Computed values

When Mg7Ga8SnSe12S8 (P3m1, #156) is calculated with HSE06+D3, the unit cell volume is 778.0 Å³ and the number of atoms in the cell is 36. When ruthenium (Fm-3m, #225) is calculated with SevenNet-l3i5 (machine-learned potential), the unit cell volume is 55.92 Å³ and the number of atoms in the cell is 4. When Fe3CoPdNi (Pm, #6) is calculated with PET-OMat-S (machine-learned potential), the unit cell volume is 72.90 Å³ and the number of atoms in the cell is 6. When antimony arsenide (Imm2, #44) is calculated with rev-vdW-DF2, the unit cell volume is 104.1 Å³ and the number of atoms in the cell is 4. We ran PBEsol on Rb2LiTiCl6 (P-3m1, #164) and found that its unit cell volume (Z = 1) is 250.5 Å³ and its volume per atom is 25.05 Å³. We ran PBE on Ca3Co2Pt2P4 (P-3m1) and found that its unit cell volume (11 atoms) is 204.3 Å³. We ran rVV10+U on KLaTi2O6 (Amm2, #38) and found that its unit cell volume (20 atoms) is 247.3 Å³. When Sr6SnSiNF (F-43m, #216) is calculated with SG4, the unit cell volume (40 atoms) is 1076 Å³ and the volume per atom is 26.91 Å³.